DFT results

EuAg12Cd11Ga12Te36 in Cm, #8 by r2SCAN+rVV10 -> volume of the unit cell 4602 Å³, number of atoms in the cell 144, volume per atom 31.96 Å³
KCN5O2 in Cc, #9 by DFT-PBEsol -> volume of the unit cell 503.1 Å³, number of atoms in the cell 36, volume per atom 13.98 Å³
InBiS2 in R-3m, #166 by DFT (r2SCAN) -> volume of the unit cell (hexagonal axes, 12 atoms) 309.2 Å³
Sr3SSe2 in Immm by DFT (r2SCAN) -> volume of the unit cell 358.0 Å³, number of atoms in the cell 12
Co3Ni in P-6m2, #187 by PET-OMat-S (machine-learned potential) -> volume of the unit cell 43.13 Å³, number of formula units Z 1, volume per atom 10.78 Å³
LaAuAl in Pnma, #62 by DFT (r2SCAN) -> volume of the unit cell 277.8 Å³, number of atoms in the cell 12
La5AuTe4 in I4/m, #87 by r2SCAN+rVV10 -> volume of the unit cell 660.8 Å³, number of atoms in the cell 20, volume per atom 33.04 Å³
Na2PbI4 in P2/m by hybrid DFT (HSE06) -> volume of the unit cell (Z = 1) 278.8 Å³, volume per atom 39.82 Å³
InAl3P4 in I-42m, #121 by DFT (r2SCAN) -> volume of the unit cell 347.0 Å³, number of formula units Z 2
Gd2CoGe2 in C2/m by DFT (r2SCAN) -> volume of the unit cell (20 atoms) 408.2 Å³, volume per atom 20.41 Å³
K3Na3Bi7Te14 in R-3, #148 by r2SCAN+rVV10 -> volume of the unit cell (hexagonal axes) 5688 Å³, number of atoms in the cell 162
DyIr2Ga3 in P6/mmm, #191 by DFT-PBEsol -> volume of the unit cell (Z = 1) 100.8 Å³
CaFeRuGe2 in I-4m2, #119 by r2SCAN+rVV10 -> volume of the unit cell (10 atoms) 172.1 Å³, volume per atom 17.21 Å³
SrGe5Te6 in C2/m, #12 by DFT (r2SCAN) -> volume of the unit cell (Z = 2) 702.4 Å³
Ba2HgP2 in P4/mbm, #127 by DFT (r2SCAN) -> volume of the unit cell 299.3 Å³, number of atoms in the cell 10
K4CdAs2 in R-3m, #166 by r2SCAN+rVV10 -> volume of the unit cell (hexagonal axes, Z = 3) 789.4 Å³
Sr2Ca2Bi2O in Imm2, #44 by DFT (r2SCAN) -> volume of the unit cell 412.1 Å³, number of formula units Z 2
ordered MoS0.5Se1.5 in P-3m1, #164 by PBE+D3(BJ) -> volume of the unit cell 229.2 Å³, number of atoms in the cell 12
La2ScBi3Te2 in I4/mmm, #139 by DFT (r2SCAN) -> volume of the unit cell (16 atoms) 510.9 Å³
Ru2AuAl3 in P4/mmm by DFT (r2SCAN) -> volume of the unit cell 84.13 Å³, number of formula units Z 1
ZrGe2O6 in C2/c, #15 by DFT (r2SCAN) -> volume of the unit cell 511.6 Å³, number of formula units Z 4, volume per atom 14.21 Å³
InLiO in P4/mmm, #123 by DFT-PBE -> volume of the unit cell (Z = 1) 41.44 Å³
Lu3TiN4 in Pm-3m by PET-OMAD-S (machine-learned potential) -> volume of the unit cell 94.38 Å³, number of atoms in the cell 8
BaYScO4 in Pnma, #62 by DFT (r2SCAN) -> volume of the unit cell (Z = 4) 404.0 Å³, volume per atom 14.43 Å³